DFT results

[PET-OMat-S (machine-learned potential)] Ni3AgCu4In4 (P3m1, No. 156) (remark: without LO-TO splitting): ω_max(Γ) = 193 cm⁻¹
[DFT (r2SCAN)] Nb3Co2Cu (P-3m1, No. 164), under uniaxial strain of -2% in the [11-20] direction (remark: without LO-TO splitting): ω_max(Γ) = 254 cm⁻¹
[r²SCANh] AgZn2BO4 (Pc, No. 7) (remark: without LO-TO splitting): ω_max(Γ) = 944 cm⁻¹
[PET-OMat-S (machine-learned potential)] AlBP2 (P3m1, No. 156), in the GaBP2 lattice (remark: without LO-TO splitting): ω_max(Γ) = 725 cm⁻¹
[GFN1-xTB (tight binding)] Ag9Cu (P4/mmm) (remark: without LO-TO splitting): ω_max(Γ) = 165 cm⁻¹
[DFT (r2SCAN)] Eu2HoTaO6 (P2_1/c, No. 14) (remark: without LO-TO splitting): ω_max(Γ) = 761 cm⁻¹
[r²SCAN+rVV10] WO(P2O7) (Pnma, No. 62) (remark: has imaginary modes; without LO-TO splitting): ω_max(Γ) = 1345 cm⁻¹
[MACE-MPA-0 (machine-learned potential)] Fe2AgAl3 (P4/mmm, No. 123) (remark: without LO-TO splitting): ω_max(Γ) = 308 cm⁻¹
[DFT (r2SCAN)] CaLaIn4 (Imm2), -1% uniaxial strain along [100] (remark: without LO-TO splitting): ω_max(Γ) = 159 cm⁻¹
[SevenNet-l3i5 (machine-learned potential)] Y2BiO2 (I4/mmm, No. 139), -2.4% equibiaxial strain in (100) (remark: without LO-TO splitting): ω_max(Γ) = 504 cm⁻¹
[DFT (PBEsol)] CdSnGeZnO4 (Pm, No. 6), [010]–[001] shear strain: +1.5% (remark: without LO-TO splitting): ω_max(Γ) = 590 cm⁻¹
[DFT (r2SCAN)] Ca3LaP2N (Immm, No. 71) (remark: has imaginary modes; without LO-TO splitting): ω_max(Γ) = 390 cm⁻¹